At the HSE06 + SOC level, holes in sulvanite NbCu₃S₄ [#215] shows a Seebeck coefficient at 300 K (doping 1e+18 per cm³) of 581 μV/K, a Seebeck coefficient at 300 K (doping 1e+19 per cm³) of 386 μV/K, a Seebeck coefficient at 300 K (doping 1e+20 per cm³) of 206 μV/K and a Seebeck coefficient at 300 K (doping 1e+21 per cm³) of 73 μV/K.